{"formula": "TmMn4Ge2 (thulium manganese germanide)", "sg": "R-3m", "xc": "DFT-r2SCAN", "unit cell volume (hexagonal axes, Z = 3) [Å³]": 345.9}
{"formula": "BaAg2TiSe4 (barium silver titanium selenide)", "sg": "Ama2", "xc": "DFT-r2SCAN", "unit cell volume [Å³]": 886.1, "number of formula units Z": 4}